{"formula": "Fe5PtNi4", "sg": "P4/mmm", "xc": "PET-OMat-S (machine-learned potential)", "remark": "without LO-TO splitting", "highest zone-center phonon frequency [cm⁻¹]": 273}
{"formula": "Pb2OF2", "sg": "P42/nmc", "xc": "r2SCAN+rVV10", "formation energy [eV per atom]": -2.06}
{"formula": "VAlNAs", "sg": "P3m1", "xc": "MACE-MPA-0 (machine-learned potential)", "remark": "doubtful: it relaxed to a cell whose proportions differ from the given one's by over 8%; without LO-TO splitting", "highest zone-center phonon frequency [cm⁻¹]": 620}
{"formula": "ScAgAu3", "sg": "Cm", "xc": "GGA-PBEsol", "net magnetic moment [μB per atom]": 0.00}
{"formula": "Li3Sr3H7I2", "sg": "P4mm", "xc": "GGA-PBEsol", "net magnetic moment [μB per atom]": 0.00}
{"formula": "CsNiBr3", "sg": "P63/mmc", "xc": "r2SCAN+rVV10", "bulk modulus [GPa]": 28}
{"formula": "BeAs2O6", "sg": "C2", "xc": "r²SCAN", "remark": "without LO-TO splitting", "highest zone-center phonon frequency [cm⁻¹]": 980}
{"formula": "LiBePO4", "sg": "Pc", "xc": "r²SCAN", "density [g/cm³]": 2.69, "energy above competing phases [meV/atom]": 8, "cohesive energy [eV/atom]": 5.57}